DFT results

CuHfY [Cmcm] / r2SCAN / formation enthalpy -0.10 eV/atom
CsH2KPt [R3m] / r2SCAN+rVV10 / formation enthalpy -0.34 eV/atom
URu3B2 [P6/mmm] / PET-OMat-S (machine-learned potential) / formation enthalpy -0.45 eV/atom
BeCuGaSe3 [Cm] / r2SCAN / formation enthalpy -0.67 eV/atom
Pb5ZnSe2Te4 [P3m1] / SCAN+rVV10 / formation enthalpy -0.26 eV/atom
ClISr [C2/m] / LDA (remark: doubtful: it includes the strain energy of another functional's geometry) / formation enthalpy -2.36 eV/atom
B3Cd4GdO10 [Cm] / vdW-DF-cx / formation enthalpy -2.08 eV/atom
beta-Bi2Pd / r2SCAN / formation enthalpy -0.15 eV/atom